First-principles data

Crystal	Symmetry	System	experiment	Method	Remark	Energy of formation [eV per atom]
WNiRh	C2/m	2 + 2 superlattice	-	SevenNet-0 (machine-learned potential)	-	-0.2
ordered Ba0.5Sr0.5NiSi	P4mm	-	-	DFT-PBEsol	-	-0.5
NbO2	P63/mmc	-	NbO2 (deformed rutile, I41/a): formation enthalpy -190.4 kcal/mol, or -2.752 eV/atom (298.15 K, third-law analysis of data at 1673-1823 K, H2 reduction equilibrium)	optB86b-vdW	doubtful: it includes the strain energy of another functional's geometry	-2.5
TlSc(AsO4)2	I-4m2	-	-	r²SCAN+rVV10	-	-1.8
Ca3Au8In	R3m	-	-	DFT (r2SCAN)	-	-0.6
TiRuRh6	P4/mmm	-	-	DFT (r2SCAN)	-	-0.3
Bi3CuO6	Cmc21	-	-	DFT (r2SCAN)	-	-1.0
SrIBr	Pnma	-	-	DFT-PBEsol	-	-2.1